Formula & Space group & Theory & Remark & Result \\
\hline
YLaAl2O6 & P-3m1 & MACE-MPA-0 (machine-learned potential) & - & unit cell volume (10 atoms) 128.7 Å³; volume per atom 12.87 Å³ \\
ScInN2 & C2/m & DFT (r2SCAN) & - & unit-cell volume (24 atoms) 290.5 Å³; volume per atom 12.10 Å³ \\
Mo3In & Pm-3n & PET-OMAD-S (machine-learned potential) & - & volume of the conventional unit cell (8 atoms) 129.0 Å³ \\
MgZn3Se3Te & Pmm2 & PET-OMAD-S (machine-learned potential) & - & unit-cell volume 197.5 Å³; number of atoms in the cell 8 \\
MoSeS & C2/m & PBE+D3(BJ) & - & volume of the conventional unit cell 445.8 Å³; number of formula units Z 8 \\
MnCu4Au & F-43m & DFT (r2SCAN) & - & unit cell volume 317.0 Å³; number of formula units Z 4; volume per atom 13.21 Å³ \\
WTaSi4 & Cmme & DFT-PBEsol & - & unit cell volume 332.3 Å³; number of formula units Z 4 \\
NbV3O8 & C2/m & DFT-PBEsol & doubtful & conventional cell volume (24 atoms) 289.3 Å³ \\
Pb4Sn2Mg2Te7S & P1 & PET-OMAD-S (machine-learned potential) & - & volume of the unit cell 479.8 Å³; number of formula units Z 1 \\
hexagonal delafossite ScCuO2 & - & DFT-PBEsol & - & unit cell volume (8 atoms) 100.2 Å³ \\
WMoCuAl5 & P4/mmm & SevenNet-0 (machine-learned potential) & - & volume of the unit cell (Z = 1) 118.4 Å³; volume per atom 14.80 Å³ \\
antifluorite Li2Te & Fm-3m & rev-vdW-DF2 & - & cell volume (12 atoms) 273.4 Å³ \\
PbZnSSe & P63mc & vdW-DF-C09 & - & unit cell volume 226.0 Å³; number of atoms in the cell 8; volume per atom 28.26 Å³ \\
PtSnO2 & R-3m & DFT (r2SCAN) & - & volume of the unit cell (hexagonal axes, Z = 3) 176.2 Å³ \\
RbLaS2 & R-3m & DFT (r2SCAN) & - & conventional cell volume (hexagonal axes) 370.8 Å³; number of formula units Z 3 \\
ordered Hf0.5Ti0.5P & P63mc & DFT (r2SCAN) & - & volume of the conventional unit cell 134.0 Å³; number of atoms in the cell 8; volume per atom 16.75 Å³ \\
ZnTiN2 & P3m1 & DFT-PBEsol & - & unit cell volume 41.72 Å³; number of atoms in the cell 4; volume per atom 10.43 Å³ \\
NaGa(CO3)2 & R-3 & DFT (r2SCAN) & - & unit-cell volume (hexagonal axes, 30 atoms) 301.8 Å³ \\
SrCaCl2Br2 & P-1 & optB88-vdW & - & unit-cell volume 362.6 Å³; number of atoms in the cell 12 \\
Pt3ZnSO5 & Pm & SevenNet-0 (machine-learned potential) & - & cell volume V (Z = 1) 128.6 Å³; volume per atom 12.86 Å³ \\
Sc4InN5 & C2/m & PET-OMAD-S (machine-learned potential) & - & unit cell volume 228.4 Å³; number of formula units Z 2 \\
Cd2SnPbAs4 & I-42m & DFT (r2SCAN) & - & cell volume V (Z = 2) 466.6 Å³ \\
SrLa2Si2S2 & R-3m & DFT-PBEsol & - & unit-cell volume (hexagonal axes, 21 atoms) 495.0 Å³ \\
AcSn2Br7 & P21/m & r²SCAN+rVV10 & - & unit cell volume 637.4 Å³; number of atoms in the cell 20 \\